ScVO4 (P2/c) by r2SCAN → optical dielectric constant 6.06
L11 NiCu by LDA → avg. Fermi velocity v$_F$ 3.646 10⁵ m/s, largest single-site spin moment (m$_{max}$) 0.000 Bohr magnetons, direction-averaged Drude plasma frequency 5.579 eV, Drude plasma frequency for light polarized in the basal plane 5.939 eV, Drude plasma frequency for light polarized along c 4.778 eV, direction-averaged resistivity scaling figure of merit (ρ$_{0λ}$) 6.948 10⁻¹⁶ Ω m²